Crystal & Symmetry & Functional & Remark & Result \\
\hline
Al4AgNiMn2 & Pmmm, No. 47 & DFT-PBE & another spin order may be lower & total spin moment 3.98 μB/formula unit \\
Ti2Fe4O9 & P-1, No. 2 & r²SCAN+U & - & total spin moment 0.00 μB/formula unit \\
Cd4Li3SbTe8 & P-4, No. 81 & r²SCAN+rVV10 & - & magnetic moment 0.00 μB/formula unit \\
CoS & P63mc & r²SCAN+rVV10 & - & magnetic moment 0.00 μB/formula unit \\
CrZrP & I4/mmm, No. 139 & DFT-r2SCAN & - & magnetic moment 0.00 μB per formula unit \\
NiTlCs2F6 & Fm-3m, No. 225 & DFT-r2SCAN & another spin order may be lower & net magnetic moment 1.14 μB per formula unit \\
ScFe2CaN3 & P42/mmc, No. 131 & DFT-r2SCAN & - & magnetic moment 0.00 μB per formula unit \\
In3Ni2Co2Hf & P-4m2, No. 115 & TASK & another spin order may be lower & magnetic moment 3.23 μB per formula unit \\
RhPdLiF6 & P-31c, No. 163 & DFT-r2SCAN & - & total spin moment per formula unit 0.00 μB \\
Ca2FeMoO6 & P4/mmm & vdW-DF & another spin order may be lower & magnetic moment 3.27 μB per formula unit \\
TiTeO5 & P21/c, No. 14 & DFT-r2SCAN & - & net magnetic moment 0.00 μB/formula unit \\
Cu2Cr & I4/mmm, No. 139 & PBEsol+SOC & - & magnetic moment per formula unit 0.00 μB \\
Zn4KP3 & R-3m, No. 166 & DFT-r2SCAN & - & total spin moment 0.00 μB per formula unit \\
LiMoB4 & P6/mmm & DFT-r2SCAN & - & magnetic moment 0.00 μB per formula unit \\
PbS2 & I4/mcm & r²SCAN+rVV10 & - & magnetic moment 0.00 μB/formula unit \\
PbSr3O4 & Fmm2, No. 42 & DFT-r2SCAN & - & total magnetic moment 0.00 μB/formula unit \\
CoMoO6H6 & P21, No. 4 & r²SCAN+U+rVV10 & the magnetic order is undecided & total spin moment 1.00 μB per formula unit \\
Mn3CrO8 & P1 & DFT-r2SCAN & the magnetic order is undecided & magnetic moment 0.00 μB per formula unit \\
Mn2C & I4/mcm & OFR2 & another spin order may be lower & total magnetic moment 3.72 μB per formula unit \\
Sc3Li3Te2O12 & P1, No. 1 & r²SCAN+rVV10 & - & magnetic moment 0.00 μB/formula unit \\
Os2SrB2 & Fddd, No. 70 & DFT-PBEsol & - & total magnetic moment 0.00 μB per formula unit \\
RuLa2CN2 & Immm, No. 71 & r²SCAN+rVV10 & the magnetic order is undecided & total magnetic moment 0.00 μB per formula unit \\
K2Al2As2O7 & P-3m1 & DFT-r2SCAN & - & total magnetic moment 0.00 μB per formula unit \\
MnW2S4Se2 & P3m1, No. 156 & HSE12 & not the ground state & total spin moment 3.00 μB per formula unit \\